{"compound": "HfSiO4", "space_group": "I41/amd", "system": "Si on Hf's site next to Si on Hf's site", "method": "DFT-HSE06", "remark": "the host may rearrange around Si_Hf(+2)", "binding energy (positive if they attract) (Si_Hf(+1) + Si_Hf(+2) → Si_Hf–Si_Hf(+3)) [eV]": 1.66}
{"compound": "Fe2AlGe", "space_group": "Fm-3m", "system": "Zn substituting for Fe, 1 in 16", "method": "SevenNet-l3i5 (machine-learned potential)", "substitution energy [eV]": 1.15}
{"compound": "IrGe(011)/LiI(111) stack, lattice match 2", "method": "r2SCAN+rVV10", "remark": "this method failed a lab check: work of separation", "work of separation [J/m²]": 0.606}
{"compound": "Nb1 O10 V3", "space_group": "P1, No. 1", "method": "DFT-PBEsol", "mean electronic relative permittivity": 4.126, "long-wavelength refractive index (mean over directions)": 2.031}
{"compound": "Ga3 Ge1 Sr2", "space_group": "Fmmm, No. 69", "method": "DFT-r2SCAN", "shear modulus [GPa]": 44.1, "Young's modulus [GPa]": 103, "Poisson ratio": 0.17, "density [g/cm³]": 5.02, "hydrostatic bulk modulus [GPa]": 49.4, "universal anisotropy index": 0.48}
{"compound": "rutile SnO2", "space_group": "P42/mnm", "system": "Ca on Sn's site", "method": "DFT-HSE06", "net spin moment (charge 0) [μB]": 2, "net spin moment (charge -1) [μB]": 1, "net spin moment (charge -2) [μB]": 0}
{"compound": "SeS2", "space_group": "C2", "method": "r2SCAN and r2SCAN+rVV10", "remark": "signs depend on the cell's orientation", "Pockels coefficient (r63) [pm/V]": -3.21, "Pockels coefficient (r43) [pm/V]": -2.97, "Pockels coefficient (r52) [pm/V]": -1.81, "Pockels coefficient (r12) [pm/V]": -1.67, "Pockels coefficient (r41) [pm/V]": -1.39, "Pockels coefficient (r32) [pm/V]": -1.12}
{"compound": "BaPt2SnBi", "space_group": "P21/m", "method": "the Boltzmann equation for a metal (on r2SCAN's electron-phonon coupling, with PBEsol's spin-orbit correction)", "mean free path of electrons at 300 K in r2SCAN, with any correction for spin-orbit coupling [nm]": 4.8, "phonon-limited resistivity at 300 K in r2SCAN, with any correction for spin-orbit coupling [μΩ cm]": 67.61, "resistivity at 300 K of a square wire 8 nm wide in r2SCAN, with any correction for spin-orbit coupling [μΩ cm]": 65.7, "Drude lifetime of the electrons at 300 K in r2SCAN, with any correction for spin-orbit coupling [fs]": 8.5, "ratio of the highest to the lowest resistivity by direction": 2.99, "phonon-limited resistivity at 300 K along the best direction [μΩ cm]": 46.81}
{"compound": "Bi4 Pd6 Sr1", "space_group": "P-6m2, No. 187", "method": "DFT-r2SCAN", "width of hyperbolic range [eV]": 0.00, "mean interband ε2 from 800 to 2500 nm": 42}
{"compound": "F6 Mn1 W1", "space_group": "R-3, No. 148", "method": "r2SCAN+U", "mean Bader charge (Mn) [e]": 1.70, "mean Bader charge (W) [e]": 2.78, "mean Bader charge (F) [e]": -0.75}
{"compound": "Cd4BeS5", "space_group": "I-4", "system": "at 300 K", "method": "DFT-r2SCAN", "lattice thermal conductivity [W/(m K)]": 5.8, "isotopically pure lattice thermal conductivity [W/(m K)]": 5.9, "lattice thermal conductivity in 100 nm grains [W/(m K)]": 2.3, "lattice thermal diffusivity [mm²/s]": 3.5, "isochoric heat capacity [MJ/(m³ K)]": 1.64, "heat capacity weighted anharmonic linewidth percent of frequency": 1.2}
{"compound": "marcasite-type osmium ditelluride", "method": "DFT-r2SCAN", "percent change of axes for 1 percent of volume (a)": 0.41, "percent change of axes for 1 percent of volume (b)": 0.29, "percent change of axes for 1 percent of volume (c)": 0.30}
{"compound": "calcium silicon nitride", "space_group": "Cmce, No. 64", "method": "r2SCAN + spin-orbit coupling", "valence spin splitting [meV]": 0.00, "valence spin splitting coefficient α [eV Å]": 0.00, "conduction spin splitting [meV]": 0.00, "conduction spin splitting coefficient α [eV Å]": 0.00}
{"compound": "(001)-oriented Mg1 Zn3 Zr1 surface", "space_group": "Cmcm, No. 63", "system": "terminated by Mg1 Zn3 Zr1 over Mg1 Zn3 Zr1", "method": "DFT-r2SCAN", "tensile surface stress averaged over directions [N/m]": 1.9}
{"compound": "H2 Li1 N1 Sr2", "space_group": "Pnma, No. 62", "method": "DFT-r2SCAN", "energy above hull [meV/atom]": 46, "cohesive energy [eV/atom]": 3.06, "density [g/cm³]": 3.27}
{"compound": "monoclinic zirconia", "system": "Ru incorporated on the Zr sublattice (RuZr)", "method": "r2SCAN with HSE06 band edges", "remark": "further charges may be stable", "relaxation energy (electron capture at charge 0) [eV]": 1.24, "mean phonon energy (electron capture at charge 0) [meV]": 59, "lower bound on the Huang Rhys factor (electron capture at charge 0)": 21.0}
{"compound": "C22 Cl14", "space_group": "C2/m, No. 12", "method": "r2SCAN+D3(BJ)", "volume [Å³/atom]": 17.8}
{"compound": "C4H8AsOPS2", "space_group": "P-1", "method": "r2SCAN+rVV10", "gap slope with pressure [meV/GPa]": -123, "calculated gap slope with log volume [eV]": 1.80, "calculated least direct gap slope with log volume [eV]": 1.58, "hydrostatic bulk modulus [GPa]": 14.6}
{"compound": "Te2 Y5 Zn2", "space_group": "Cmce, No. 64", "method": "r2SCAN+rVV10", "shear modulus [GPa]": 33.6, "Young's modulus [GPa]": 85.5, "Poisson ratio": 0.27, "density [g/cm³]": 5.80, "hydrostatic bulk modulus [GPa]": 62.4, "universal anisotropy index": 0.13}
{"compound": "Ba2Cu2MnO2Se2", "space_group": "I4/mmm", "method": "DFT-HSE06", "energy of formation [eV/atom]": -1.65}
{"compound": "Fr1 In1 Te1", "space_group": "Cmcm, No. 63", "method": "DFT-HSE06", "calculated band gap with spin-orbit coupling [eV]": 0.00}
{"compound": "lawsonite (CaAl2Si2O7(OH)2·H2O)", "space_group": "Pnma, No. 62", "method": "DFT-HSE06", "calculated least direct gap [eV]": 7.11, "calculated band gap with spin-orbit coupling [eV]": 7.11}
{"compound": "Mn4 Ni1 Ta5", "space_group": "P4/mmm, No. 123", "system": "+1% (001) biaxial strain", "method": "optB86b-vdW", "density of states within about 0.2 eV of the Fermi level [states/eV per atom]": 0.621}
{"compound": "I4 K2 Sn1", "space_group": "Cmmm, No. 65", "method": "r2SCAN+rVV10 shifted to the HSE06 gap", "onset of direct absorption at 1 per μm [eV]": 3.34, "calculated onset above band gap [eV]": 0.24, "onset of direct absorption at 10 per μm [eV]": 3.73, "direct absorption at 589 nm [per μm]": 0.00, "efficiency of an ideal solar cell 0.5 μm thick by direct absorption [%]": 1.8}
{"compound": "Ba1 Os3 Re1 Si4", "space_group": "Pm, No. 6", "method": "DFT-r2SCAN", "volume [Å³/atom]": 17.5}
{"compound": "Ge4 La3 Pd7", "space_group": "C2/m, No. 12", "method": "DFT-r2SCAN", "electrons per atom (filled shells, Ge 4s)": 1.4, "band centre from the Fermi level (filled shells, Ge 4s) [eV]": -8.89, "electrons per atom (filled shells, Ge 4p)": 2.8, "band centre from the Fermi level (filled shells, Ge 4p) [eV]": -3.05}
{"compound": "(10-10)-oriented Cu4 Si2 Zr3 surface", "space_group": "P-62m, No. 189", "system": "terminated by Cu over Si", "method": "DFT-r2SCAN", "work function [eV]": 4.32}
{"compound": "marcasite-type FeP2", "space_group": "Pnnm", "system": "Si on P's site", "method": "r2SCAN with HSE06 band edges", "zero phonon line (electron capture at charge 0) [eV]": 0.88, "relaxation energy (electron capture at charge 0) [eV]": 0.14, "mean phonon energy (electron capture at charge 0) [meV]": 52, "lower bound on the Huang Rhys factor (electron capture at charge 0)": 2.7, "classical barrier to nonradiative capture (electron capture at charge 0) [eV]": 0.96, "emission peak if radiative (electron capture at charge 0) [eV]": 0.74}
{"compound": "ordered BaHf0.25Ti0.75O3", "space_group": "R3m, No. 160", "method": "DFT-r2SCAN", "hydrostatic piezoelectric coefficient [pC/N]": 11.4, "least principal strain coefficient in a field along the polar axis [pC/N]": 2.0, "largest piezoelectric shear coefficient [pC/N]": 34.9, "largest coupling of a shear thickness vibration [%]": 18.3}
{"compound": "Li1 S2 Tl1", "space_group": "I-42d, No. 122", "method": "DFT-r2SCAN", "electron mass (in the ab plane) [m_e]": 0.31, "electron mass (along c) [m_e]": 0.37}
{"compound": "Nd1 O8 Rb1 W2", "space_group": "C2/c, No. 15", "system": "at 300 kelvin", "method": "DFT-r2SCAN", "lattice thermal conductivity (a) [W/(m K)]": 2.7, "lattice thermal conductivity (b) [W/(m K)]": 2.5, "lattice thermal conductivity (c) [W/(m K)]": 3.1}
{"compound": "(110)-oriented In5 Th3 surface", "space_group": "Cmcm, No. 63", "system": "terminated by In over Th", "method": "DFT-r2SCAN", "outer atoms move out from slab middle (In) [Å]": -0.35}